DFT results

MnCo2 intermetallic in P-3m1, #164; r²SCAN; unit-cell volume (3 atoms): 35.52 Å³; volume per atom: 11.84 Å³